Computed values

Q: What does r2SCAN meta-GGA give for GdCuOS (space group P4/nmm)?
A: The theoretical direct band gap is 1.98 eV.